{"formula": "CoAl5 intermetallic", "sg": "P-3m1", "case": "(10-10) surface plane, 9.7 Å film", "xc": "r2SCAN", "net moment [μB/atom]": 0.2}
{"formula": "lutetium copper zinc telluride LuCuZnTe3", "sg": "R3m", "xc": "r2SCAN+rVV10", "net moment [μB/atom]": 0.0}
{"formula": "uranium tetraaluminide", "sg": "Imma", "xc": "r2SCAN", "net moment [μB/atom]": 0.0}
{"formula": "sodium rhodium boride NaRh2B2", "sg": "Fddd", "xc": "r2SCAN", "net moment [μB/atom]": 0.0}
{"formula": "Ni4Au intermetallic", "sg": "R-3m", "case": "at 8 GPa", "xc": "HSE06", "remark": "doubtful: the cell isn't fully relaxed", "net moment [μB/atom]": 0.7}
{"formula": "Pd7Tl intermetallic", "sg": "Fm-3m", "xc": "r2SCAN", "net moment [μB/atom]": 0.0}
{"formula": "Eu2O2S", "sg": "P-3m1", "xc": "r2SCAN", "net moment [μB/atom]": 2.4}
{"formula": "CoO2Se2Sr2Zn", "sg": "P3m1", "case": "-1% uniaxial strain along [11-20]", "xc": "r2SCAN", "remark": "not the ground state", "net moment [μB/atom]": 0.4}
{"formula": "iridium vanadium oxide IrVO5", "sg": "C2/c", "xc": "r2SCAN+U", "net moment [μB/atom]": 0.0}
{"formula": "KSrZnF6", "sg": "Imma", "xc": "r2SCAN", "net moment [μB/atom]": 0.0}
{"formula": "PSc4Se3", "sg": "Cmmm", "xc": "r2SCAN", "net moment [μB/atom]": 0.0}
{"formula": "Co2Ga3 intermetallic", "sg": "P-4c2", "case": "on the lattice of Co2Sn3", "xc": "PBEsol", "remark": "doubtful", "net moment [μB/atom]": 0.1}
{"formula": "francium ruthenium fluoride FrRuF6", "sg": "R-3m", "case": "(11-20) surface plane, 4.1 Å film", "xc": "r2SCAN+SOC", "net moment [μB/atom]": 0.4}
{"formula": "copper zinc gallium telluride CuZn2GaTe4", "sg": "I-42m", "xc": "r2SCANh", "net moment [μB/atom]": 0.0}
{"formula": "BrCuLaO7Ta2", "sg": "P4/mmm", "xc": "r2SCAN", "net moment [μB/atom]": 0.0}
{"formula": "NaMgAlB26C6N20", "sg": "P312", "xc": "r2SCAN", "net moment [μB/atom]": 0.0}
{"formula": "chromium gallium carbide", "sg": "P63/mmc", "xc": "r2SCAN", "net moment [μB/atom]": 0.0}
{"formula": "EuInCl3", "sg": "Cmcm", "xc": "r2SCAN+rVV10", "net moment [μB/atom]": 1.4}
{"formula": "VNiRh2 intermetallic", "sg": "R-3m", "xc": "r2SCAN", "net moment [μB/atom]": 0.1}
{"formula": "cerium(III) thioborate", "sg": "Pna21", "xc": "r2SCAN", "net moment [μB/atom]": 0.2}
{"formula": "nickel platinum germanide NiPtGe2", "sg": "P21/m", "xc": "r2SCAN", "net moment [μB/atom]": 0.0}
{"formula": "thallium manganese plutonium bromide TlMnPuBr6", "sg": "P-31c", "xc": "r2SCAN+U", "net moment [μB/atom]": 0.0}
{"formula": "NbCo4Al5 intermetallic", "sg": "P4/mmm", "xc": "r2SCAN", "net moment [μB/atom]": 0.0}
{"formula": "Ba2HfReN5", "sg": "Pnma", "xc": "r2SCAN", "net moment [μB/atom]": 0.0}
{"formula": "sodium chromium uranium selenide Na4Cr3USe8", "sg": "R-3m", "xc": "r2SCAN", "net moment [μB/atom]": 0.8}
{"formula": "cerium nickel plutonium oxide CeNiPuO6", "sg": "P-31c", "xc": "r2SCAN+U", "net moment [μB/atom]": 0.0}
{"formula": "MnIr3 intermetallic", "sg": "Pm-3m", "xc": "r2SCAN", "net moment [μB/atom]": 0.0}
{"formula": "PtGa2 intermetallic", "sg": "Pnma", "xc": "r2SCAN", "net moment [μB/atom]": 0.0}
{"formula": "V3Ag", "sg": "Pm-3n", "xc": "WC", "net moment [μB/atom]": 0.2}
{"formula": "strontium zirconium selenide Sr2ZrSe4", "sg": "P21/c", "xc": "r2SCAN", "net moment [μB/atom]": 0.0}
{"formula": "titanium monoarsenide", "sg": "P-6m2", "case": "-3% biaxial strain in the (0001) plane", "xc": "PBEsol", "net moment [μB/atom]": 0.3}
{"formula": "manganese bismuth oxide MnBiO3", "sg": "Pm-3m", "xc": "LDA", "net moment [μB/atom]": 0.7, "measured": "MnBiO3 (phase not stated): saturation moment per atom 0.72 μB (polycrystal, bulk)"}